When K₃Mg₂NpS₆ [C2/m, no. 12] is calculated with r2SCAN, the formation energy per atom is -1.60 eV atom⁻¹.
We ran PBEsol on Na₂SnSTe₂ [P3m1, no. 156] (cell parameters taken from Ag₂SnSTe₂) and found that its lowest Γ-point phonon frequency excluding acoustic modes (imaginary reported as negative) is 67.38 cm-1.
When Ag₂Ga₂TeS₃ [C2, no. 5] is calculated with MACE-MPA-0 (machine-learned potential), the formation energy per atom is -0.44 eV atom⁻¹.
We ran r2SCAN on Ti₅TaN₆ [C2/m, no. 12] and found that its ρ_0λ is 6.4 10⁻¹⁶ Ω m², its ρ_0λ along the optimal transport axis is 6.1 10⁻¹⁶ Ω m², its resistivity–mean free path product along the least favorable axis is 6.6 10⁻¹⁶ Ω m² and its net transport spin polarization along the majority-spin direction is 0.00 %.
We ran r2SCAN on BaSrZrNbO₆ [P4mm, no. 99] and found that its formation energy per atom is -3.32 eV atom⁻¹.
We ran the study of doping limits (r2SCAN, against HSE06's band edges) on CdZn₄S₅ [P3m1, no. 156] and found that its n-type doping limit (E_CBM − E_F) is 0.16 eV, its E_pin(p-type) − E_VBM is -0.29 eV and its larger of the n-type and p-type doping limits is 0.16 eV.
When LaFe₂Ge₂ [I4/mmm, no. 139] is calculated with r2SCAN, the largest site-resolved magnetic moment is 2.86 μB, the magnetic polarization J is 0.69 T, the absolute value of the spin polarization at E_F is 41 % and the E(lowest non-FM order) − E(FM) is 12 meV per magnetic atom.
We ran r2SCAN+rVV10 on C₂₁H₁₄N₄ [P-1, no. 2] and found that its effective mass of electrons is 8.10 m₀.
When K on the Ba site (K_Ba) in BaAl₂O(BO₃)₂ [R32, no. 155] (Δμ at the growth limit of lowest defect ΔH_f) is calculated with r2SCAN with HSE06 band edges (remark: further charges may be stable), the ΔH_f (E_F = E_VBM + E_g/2) is 0.06 eV.
We ran SevenNet-0 (machine-learned potential) on Ba2LaRuO6 [R-3] (+1.5% biaxial strain in the (0001) plane) (remark: not the ground state) and found that its lowest Γ-point phonon frequency excluding acoustic modes (imaginary reported as negative) is 63.15 cm-1.
We ran r2SCAN on SrScPt2Zn [I-4m2] and found that its DOS at E_F is 0.43 per eV per atom.
When a Sb-on-In antisite (Sb_In) in In₃AlSb₄ [P-43m, no. 215] is calculated with r2SCAN+rVV10 with HSE06 band edges (remark: further charges may be stable), the full width at half maximum of the emission band at 300 K for electron capture at charge +2 is 0.18 eV.